Ac2SiO5 (space group P21/c)
functional: r2SCAN meta-GGA
ΔE_rxn for release of solid SiO2: 1.67 eV per formula unit of SiO₂